Calculated properties

| formula | symmetry | case | theory | result |
|---|---|---|---|---|
| CaTe2 | No. 205 | P_{Te} defect, 1 in 16 | DFT-HSE06 | calculated widest band gap in the vicinity of the Fermi level 1.227 eV; calculated ε(lowest unoccupied) − ε(highest occupied) 0.898 eV; net spin magnetization integrated over the cell 1 μB; largest atomic spin magnetic moment 0.274 μB |
| Br2FSb | No. 4 | - | r2SCAN+D4 | mean atomic volume 28.6 Å3/atom |